Task: estimate the r2SCAN meta-GGA result for Mn2Hf3S8 [C2/m] (temperature: 600 K).
Answer: cubic forces at classical thermal displacements percent of harmonic 26, four phonon percent of heat carrying phonons scattering 12 and tunnelling percent of conductivity 16

Task: estimate the r2SCAN meta-GGA result for Ruddlesden–Popper La4Co3O10 (010) [P21/c] (terminated by a half-occupied layer of O over O, pattern: 2 of 2 that end so).
Answer: outer atoms move out from slab middle (O) -0.28 Å